Calculated properties

r2SCAN meta-GGA gives Sr5C2Te (Cm) a unit cell volume of 1817 Å³ and a number of atoms in the cell of 48.

MACE-MPA-0 (machine-learned potential) predicts that barium magnesium cadmium antimonide (Ba2Mg3CdSb4) (C222) has a unit cell volume of 632.7 Å³ and a number of formula units Z of 2.

DFT-LDA gives the Ca-Cu-Al compound CaCuAl (P-62m) a unit cell volume of 167.0 Å³ and a number of atoms in the cell of 9.

DFT (PBEsol) gives ZnSc2GeO6 (P-6m2) a unit cell volume of 112.5 Å³ and a number of atoms in the cell of 10.

r²SCAN-L gives Ta2NbPd (P4/mmm) a unit cell volume of 69.05 Å³ and a number of formula units Z of 1.

DFT (PBEsol) gives IrPtCo6Si4 (Pm) a unit cell volume of 135.4 Å³ and a number of atoms in the cell of 12.

r2SCAN meta-GGA predicts that CaAu3Sb2 (Immm) has a unit cell volume of 552.2 Å³ and a number of formula units Z of 4.

HSE06 hybrid DFT predicts that Cd5S2SeTe2 (Cm) has a unit cell volume of 597.1 Å³ and a number of atoms in the cell of 20.

SevenNet-0 (machine-learned potential) gives the Pt-Ni compound Pt5Ni (Cmmm) a unit cell volume of 179.8 Å³ and a number of formula units Z of 2.

DFT (PBEsol) gives ZnSiN2 (P3m1) a unit cell volume (Z = 1) of 42.09 Å³.

DFT (PBEsol) predicts that the Mn-Co-Ga compound Mn2CoGa3 (P4/mmm) has a unit cell volume of 74.12 Å³ and a number of atoms in the cell of 6.

r²SCAN+rVV10 predicts that GeV2Se5 (R-3m) has a unit cell volume (hexagonal axes, Z = 3) of 519.8 Å³.

SOGGA gives titanium niobium carbide (TiNb2C2) (Immm) a unit cell volume of 125.1 Å³ and a number of formula units Z of 2.

r2SCAN meta-GGA predicts that CrRu5B12 (P-6m2) has a unit cell volume of 157.0 Å³, a number of atoms in the cell of 18 and a volume per atom of 8.720 Å³.

DFT-LDA predicts that Si4C3Ge (P-43m) has a unit cell volume (Z = 1) of 98.10 Å³.

r2SCAN meta-GGA predicts that VNbCP (P6_3mc) has a unit cell volume (8 atoms) of 98.80 Å³ and a volume per atom of 12.35 Å³.

MACE-MPA-0 (machine-learned potential) predicts that Sc4TeSe5 (C2) has a unit cell volume of 511.9 Å³ and a number of formula units Z of 2.

DFT (PBEsol) predicts that rubidium scandium zinc bromide (RbScZnBr6) (P312) has a unit cell volume of 303.7 Å³ and a number of formula units Z of 1.

DFT (PBE) gives aluminum indium gallium nitride (AlInGa4N6) (Cm) a unit cell volume of 293.0 Å³ and a number of atoms in the cell of 24.

optB88-vdW gives ordered CoGa0.5Al0.5 (P4/mmm) a unit cell volume of 47.42 Å³ and a number of atoms in the cell of 4.

SevenNet-0 (machine-learned potential) predicts that AgAlO2 (P63/mmc) has a unit cell volume of 91.32 Å³ and a number of atoms in the cell of 8.

r2SCAN meta-GGA gives AlTa2C MAX phase a unit cell volume (Z = 2) of 114.3 Å³.

PET-OMat-S (machine-learned potential) predicts that beryllium copper tin telluride (BeCu2SnTe4) (I-4) has a unit cell volume (16 atoms) of 441.1 Å³.

HISS gives the Ti-Co-Ir compound Ti3Co2Ir3 (P-62m) a unit cell volume of 106.9 Å³ and a number of formula units Z of 1.